Simulation summary

| Compound | Symmetry | Functional | Result |
|---|---|---|---|
| Ti₂V₂W₂Zn | I4/mmm | r2SCAN | unit cell volume 210.4 Å³; number of atoms in the cell 14 |
| Na₂CuFeO₄ | P2/m | r2SCAN+U | unit cell volume (Z = 1) 86.64 Å³ |
| Co₆Ir | Fm3̄m | r2SCAN | unit cell volume 359.0 Å³; number of formula units Z 4 |
| Sc₂VZnN | P4/mmm | PET-OMat-S (machine-learned potential) | unit cell volume (5 atoms) 77.54 Å³ |
| La₂CdAs₄ | P4̄m2 | PBEsol | unit cell volume (Z = 1) 171.1 Å³ |
| Zr2TaFe8Al | R3m | r2SCAN | unit cell volume (hexagonal axes, Z = 3) 501.5 Å³; volume per atom 13.93 Å³ |
| ScPbPI₂ | P6̄m2 | r2SCAN+rVV10 | unit cell volume (5 atoms) 196.7 Å³ |
| Ag₂ScBSe₄ | I4̄ | r2SCAN | unit cell volume 372.4 Å³; number of atoms in the cell 16; volume per atom 23.28 Å³ |
| Sc₂SiGeTe₆ | R3 | optPBE-vdW | unit cell volume (hexagonal axes) 965.5 Å³; number of atoms in the cell 30 |
| NbSiO₄ | P1 | r2SCAN | unit cell volume (72 atoms) 967.7 Å³ |
| PbBiAsO5 | P-1 | r2SCAN | unit cell volume (Z = 2) 258.4 Å³; volume per atom 16.15 Å³ |
| BaGeF₄ | P4/mmm | r2SCAN | unit cell volume 99.44 Å³; number of formula units Z 1; volume per atom 16.57 Å³ |